Simulation summary

Formula; Symmetry; Functional; Highest Gamma-point phonon wavenumber of the calculated cell [cm⁻¹]
ZnPbHgSnS4; Pmm2; r2SCAN meta-GGA; 273.3